Calculated properties

| Crystal | Symmetry | Method | Result |
|---|---|---|---|
| strontium aluminum bismuth oxide Sr₂AlBiO₆ | No. 87 | r2SCAN | unit cell volume (Z = 2) 250.3 Å³ |
| rubidium yttrium iodide Rb₃YI₆ | No. 148 | r2SCAN | volume of the unit cell (hexagonal axes) 1543 Å³; number of atoms in the cell 30 |
| Ag₄TeSe₂ | No. 1 | PBEsol | volume of the conventional unit cell (14 atoms) 310.7 Å³ |
| ZrAg2Zn | Fm-3m | r2SCAN+rVV10 | volume of the conventional unit cell 279.1 Å³; number of atoms in the cell 16; volume per atom 17.44 Å³ |